Simulation summary

1. FeSi2 (P4/mmm): LDA cell volume V 35.81 Å³, number of atoms in the cell 3, volume per atom 11.94 Å³
2. rutile PdO₂: PBE cell volume V 66.57 Å³, number of formula units Z 2